| Crystal | Symmetry | Theory | Result |
|---|---|---|---|
| IrPt2Zn intermetallic | #123 | LDA | E_f -0.15 eV per atom |
| Sr2Ca2Pd3 intermetallic | #12 | r2SCAN | compression modulus 36 GPa |
| Pb2WF8 (lead tungsten fluoride) | #2 | r2SCAN+U+rVV10 | calculated VBM–CBM gap 2.48 eV |
| Y2ZnAl3 intermetallic | #156 | optB88-vdW | density of states N(E) averaged over approximately EF ± 0.2 eV 0.447 states/eV per atom |